crystal	space group	theory	result
cubic antiperovskite Ba$_{3}$SnN	-	r²SCAN+rVV10	states at Fermi level with spin-orbit coupling 1.28 per eV per atom
hexagonal Hf$_{3}$Ru$_{3}$SiP$_{2}$	P$\bar{6}$2m	DFT (r2SCAN)	states at Fermi level with spin-orbit coupling 0.45 per eV per atom; cohesive energy with spin-orbit coupling 6.45 eV/atom
tetragonal RhPt$_{12}$Cu$_{3}$	P4/mmm	DFT (r2SCAN)	states at Fermi level with spin-orbit coupling 0.94 per eV per atom; cohesive energy with spin-orbit coupling 5.02 eV/atom
Y3Ir2Ga2	Pbcm	DFT (r2SCAN)	states at Fermi level with spin-orbit coupling 0.54 per eV per atom
orthorhombic TaRh$_{6}$Pt$_{5}$	Cmmm	DFT (r2SCAN)	states at Fermi level with spin-orbit coupling 1.06 per eV per atom; cohesive energy with spin-orbit coupling 5.68 eV/atom
rhombohedral In$_{2}$Ta$_{3}$Se$_{6}$	R32	DFT (r2SCAN)	states at Fermi level with spin-orbit coupling 0.29 per eV per atom
rhombohedral RbLiTlBi	R3m	r²SCAN+rVV10	states at Fermi level with spin-orbit coupling 0.03 per eV per atom
orthorhombic HfPtAl$_{2}$	Cmcm	DFT (r2SCAN)	states at Fermi level with spin-orbit coupling 0.31 per eV per atom; cohesive energy with spin-orbit coupling 5.50 eV/atom
PbFeIn2O6	R3	r²SCAN+U	states at Fermi level with spin-orbit coupling 0.14 per eV per atom
MoMn4Ir	F-43m	DFT (r2SCAN)	states at Fermi level with spin-orbit coupling 0.75 per eV per atom
Pu2Br4Cl	R-3m	r²SCAN+rVV10	states at Fermi level with spin-orbit coupling 1.29 per eV per atom
Mg2Co5SnB2	P4/mbm	DFT (r2SCAN)	states at Fermi level with spin-orbit coupling 0.29 per eV per atom
triclinic Ti$_{3}$Te$_{5}$	P$\bar{1}$	r²SCAN+rVV10	states at Fermi level with spin-orbit coupling 0.49 per eV per atom
orthorhombic YZrIr	Pnma	DFT (r2SCAN)	states at Fermi level with spin-orbit coupling 0.83 per eV per atom; cohesive energy with spin-orbit coupling 6.18 eV/atom
La2Cu3AuGe4	P-4m2	DFT (r2SCAN)	states at Fermi level with spin-orbit coupling 0.32 per eV per atom
cubic Hf$_{4}$Pd$_{7}$Ga$_{6}$	Im$\bar{3}$m	DFT (r2SCAN)	states at Fermi level with spin-orbit coupling 0.49 per eV per atom